Calculated properties

compound; space group; functional; result
Ba₅Au₂Ga; I4/mcm; r²SCAN; cell volume (Z = 4) 1241 Å³
CuSO4; P4/n; r²SCAN; conventional cell volume (Z = 2) 167.6 Å³
Ca₂Sc₃O₆; C2/m; HSE06; "volume of the unit cell (22 atoms) 281.9 Å³; volume per atom 12.81 Å³"
ZrSi₂N₄; I4̄2d; GGA-PBE; "volume of the conventional unit cell 300.4 Å³; number of formula units Z 4"
AuSF; C2/m; LDA; unit cell volume (12 atoms) 198.5 Å³
NiPtS₂; P3̄m1; MACE-MPA-0 (machine-learned potential); "volume of the conventional unit cell 60.26 Å³; number of atoms in the cell 4"
SrBiCuS3; Cmcm; SevenNet-l3i5 (machine-learned potential); "unit-cell volume 552.3 Å³; number of atoms in the cell 24"
Ba2CaSr3F6; C2/m; PET-MAD-S 1.6 (machine-learned potential); "volume of the unit cell 622.2 Å³; number of atoms in the cell 24; volume per atom 25.92 Å³"